Computed values

Calculations on trigonal Sc2HfCo3 intermetallic (No. 164) with DFT (r2SCAN) yield a site-projected magnetic moment of Hf of -0.29 Bohr magnetons. Calculations on ScFe2Pd9 (P4/mmm) with DFT (r2SCAN) yield a site-projected magnetic moment of Sc of -0.06 Bohr magnetons and a site-projected magnetic moment of Fe of 3.57 Bohr magnetons. With r2SCAN+U, we obtain for orthorhombic rubidium magnesium molybdenum fluoride (RbMgMoF6) (No. 74) a site-projected magnetic moment of Mo of 1.74 Bohr magnetons. Calculations on monoclinic barium europium palladium oxide (Ba4EuPd3O12) (No. 12) with DFT (r2SCAN) yield a site-projected magnetic moment of Eu of 5.73 Bohr magnetons. Calculations on tetragonal EuCa2BaSb2O (No. 107) with r2SCAN+rVV10 yield a site-projected magnetic moment of Eu of 6.72 Bohr magnetons. Calculations on monoclinic strontium cobalt neptunium oxide (Sr2CoNpO6) (No. 14) with r2SCAN+U yield a site-projected magnetic moment of Co of 2.57 Bohr magnetons and a site-projected magnetic moment of Np of 1.18 Bohr magnetons. With DFT (r2SCAN), we obtain for tetragonal Y5Fe2Au intermetallic (No. 140) a site-projected magnetic moment of Fe of 2.42 Bohr magnetons. Calculations on monoclinic rubidium uranium neptunium sulfide (Rb3U2NpS6) (No. 12) with r2SCAN+rVV10 yield a site-projected magnetic moment of U of 2.56 Bohr magnetons and a site-projected magnetic moment of Np of 3.66 Bohr magnetons. With r2SCAN+rVV10, we obtain for monoclinic cesium indium uranium telluride (CsInUTe3) (No. 11) a site-projected magnetic moment of U of 2.46 Bohr magnetons. With DFT (r2SCAN), we obtain for hexagonal Y8MnIn3 intermetallic (No. 186) a site-projected magnetic moment of Mn of 4.01 Bohr magnetons and a site-projected magnetic moment of In of 0.04 Bohr magnetons. Calculations on hexagonal GdCeH2Br4 (No. 187) with r2SCAN+rVV10 yield a site-projected magnetic moment of Ce of -0.92 Bohr magnetons and a site-projected magnetic moment of Gd of 6.87 Bohr magnetons. Calculations on monoclinic cesium rubidium copper chloride (CsRb2Cu2Cl6) (No. 12) with r2SCAN+U+rVV10 yield a site-projected magnetic moment of Cu of 0.32 Bohr magnetons. Calculations on tetragonal V2MoFe intermetallic (No. 123) with DFT (r2SCAN) yield a site-projected magnetic moment of V of -0.95 Bohr magnetons, a site-projected magnetic moment of Mo of 0.47 Bohr magnetons and a site-projected magnetic moment of Fe of 2.44 Bohr magnetons. With DFT (r2SCAN), we obtain for hexagonal barium nickel iridium oxide (Ba3NiIr2O9) (No. 194) a site-projected magnetic moment of Ni of 1.73 Bohr magnetons and a site-projected magnetic moment of Ir of 0.82 Bohr magnetons. Calculations on tetragonal Ti5CrFe4 intermetallic (No. 123) with DFT (r2SCAN) yield a site-projected magnetic moment of Cr of 1.90 Bohr magnetons. Calculations on tetragonal vanadium chromium boride (V2CrB2) (No. 127) with DFT (r2SCAN) yield a site-projected magnetic moment of V of -0.25 Bohr magnetons and a site-projected magnetic moment of Cr of 0.65 Bohr magnetons. With r2SCAN+U, we obtain for monoclinic magnesium vanadium fluoride (MgVF5) (No. 14) a site-projected magnetic moment of V of 1.50 Bohr magnetons. With r2SCAN+U, we obtain for LaCu3Rh4O12 (Im-3) a site-projected magnetic moment of Cu of 0.64 Bohr magnetons, a site-projected magnetic moment of Rh of 0.41 Bohr magnetons and a site-projected magnetic moment of O of 0.17 Bohr magnetons. Calculations on orthorhombic NiC2N4H2 (No. 58) with DFT (r2SCAN) yield a site-projected magnetic moment of Ni of 1.60 Bohr magnetons. Calculations on cubic strontium lanthanum iron oxide (Sr3LaFe4O12) (No. 229) with r2SCAN+U yield a site-projected magnetic moment of Fe of 3.62 Bohr magnetons and a site-projected magnetic moment of O of 0.09 Bohr magnetons. Calculations on tetragonal MoPt12Zn3 intermetallic (No. 123) with DFT (r2SCAN) yield a site-projected magnetic moment of Mo of 0.46 Bohr magnetons. Calculations on orthorhombic strontium calcium aluminum silicide (Sr2CaAlSi2) (No. 72) with DFT (r2SCAN) yield a site-projected magnetic moment of Sr of 0.05 Bohr magnetons, a site-projected magnetic moment of Ca of 0.05 Bohr magnetons and a site-projected magnetic moment of Al of 0.03 Bohr magnetons. With r2SCAN+U, we obtain for orthorhombic thallium cerium bromide (Tl2CeBr5) (No. 62) a site-projected magnetic moment of Ce of 1.00 Bohr magnetons. With DFT (r2SCAN), we obtain for MnRh5Se8 (F-43m) a site-projected magnetic moment of Mn of 3.97 Bohr magnetons. With DFT (r2SCAN), we obtain for rhombohedral sodium barium rhodium oxide (NaBa3RhO6) (No. 167) a site-projected magnetic moment of Rh of 0.92 Bohr magnetons. With DFT (r2SCAN), we obtain for hexagonal americium rhenium hydride (AmReH9) (No. 194) a site-projected magnetic moment of Am of 6.25 Bohr magnetons and a site-projected magnetic moment of Re of 0.05 Bohr magnetons. Calculations on orthorhombic Rb2VO8P2 (No. 62) with r2SCAN+U yield a site-projected magnetic moment of V of 0.71 Bohr magnetons. With DFT (r2SCAN), we obtain for cubic cerium nickel palladium hydride (CeNi4PdH7) (No. 216) a site-projected magnetic moment of Ce of 0.93 Bohr magnetons. With r2SCAN+U, we obtain for monoclinic Li4CoFe3P4O16 (No. 6) a site-projected magnetic moment of Co of -2.63 Bohr magnetons. Calculations on hexagonal Ni6ZnAl intermetallic (No. 187) with DFT (r2SCAN) yield a site-projected magnetic moment of Al of -0.03 Bohr magnetons. Calculations on triclinic C8H22N8NiO10 (No. 2) with r2SCAN+rVV10 yield a site-projected magnetic moment of Ni of 1.68 Bohr magnetons. Calculations on rhombohedral Pu3Na4AsS8 (No. 166) with DFT (r2SCAN) yield a site-projected magnetic moment of Pu of 4.72 Bohr magnetons and a site-projected magnetic moment of As of 0.04 Bohr magnetons.